Computed values

DFT (PBEsol) run on TiZrNi2 [#38] finished: cell volume = 118.4 Å³, number of formula units Z = 2
DFT (r2SCAN) run on BaCr2S5 [#227] finished: unit-cell volume = 3213 Å³, number of formula units Z = 16
PET-OMAD-S (machine-learned potential) run on PbGe5Si2 [Pmm2] finished: volume of the conventional unit cell (8 atoms) = 190.9 Å³, volume per atom = 23.87 Å³
mBEEF run on HgBi2 [#164] finished: conventional cell volume (Z = 1) = 98.42 Å³, volume per atom = 32.81 Å³
r²SCAN+D4 run on CsBrF2 [#58] finished: volume of the conventional unit cell (Z = 2) = 218.1 Å³
PET-MAD-S 1.6 (machine-learned potential) run on LiLuTe2 [#166] finished: conventional cell volume (hexagonal axes, 12 atoms) = 328.2 Å³
DFT (r2SCAN) run on rhodochrosite (MnCO3) finished: cell volume V (hexagonal axes) = 305.9 Å³, number of atoms in the cell = 30
r²SCAN+U run on K2NiCoF6 [#123] finished: volume of the conventional unit cell (Z = 1) = 131.4 Å³
DFT (r2SCAN) run on HgPdRh2O6 [#65] finished: cell volume V (20 atoms) = 230.8 Å³
r²SCAN+rVV10 run on Na2CdTiS4 [#82] finished: conventional cell volume (Z = 2) = 405.1 Å³
DFT (r2SCAN) run on CuCdHgGaSe4 [#5] finished: conventional cell volume (16 atoms) = 406.1 Å³
MACE-MPA-0 (machine-learned potential) run on Mg6CdZnO8 [#65] finished: volume of the conventional unit cell (32 atoms) = 329.7 Å³
DFT (LDA) run on AlSiTe3 [#12] finished: cell volume (20 atoms) = 562.1 Å³
DFT (PBEsol) run on ZnHg2TeSSe [#4] finished: volume of the unit cell (12 atoms) = 323.4 Å³
DFT (r2SCAN) run on ScPt5Ge [P4/mmm] finished: volume of the unit cell = 112.8 Å³, number of atoms in the cell = 7
hybrid DFT (HSE06) run on Co3Pd5 [#25] (remark: doubtful: the cell isn't fully relaxed) finished: unit cell volume (Z = 1) = 113.7 Å³
DFT (r2SCAN) run on Pb2Sn3HgSe6 [#8] finished: volume of the conventional unit cell (Z = 2) = 687.9 Å³
AM05 run on TiRuIrPt [#47] finished: volume of the conventional unit cell (Z = 1) = 56.21 Å³
hybrid DFT (HSE06) run on VRuGa [#107] finished: cell volume (6 atoms) = 80.47 Å³, volume per atom = 13.41 Å³
DFT (PBEsol) run on CaTiPd2 [P4/mmm] finished: unit-cell volume (Z = 1) = 72.80 Å³, volume per atom = 18.20 Å³
DFT (PBEsol) run on In2SbBi [#122] finished: unit cell volume (16 atoms) = 580.1 Å³, volume per atom = 36.26 Å³
DFT (r2SCAN) run on Rb4HfO4 [#14] finished: unit cell volume (36 atoms) = 820.4 Å³, volume per atom = 22.79 Å³
DFT (r2SCAN) run on Ba2YbPt2 [#71] finished: unit cell volume (10 atoms) = 304.4 Å³, volume per atom = 30.44 Å³
EAM (force field) run on Ni5PtAl2 [#139] finished: unit cell volume = 198.8 Å³, number of atoms in the cell = 16, volume per atom = 12.42 Å³